Within r²SCAN+rVV10, alpha-vanadium pentoxide is found to have a cell volume V (14 atoms) of 172.6 Å³.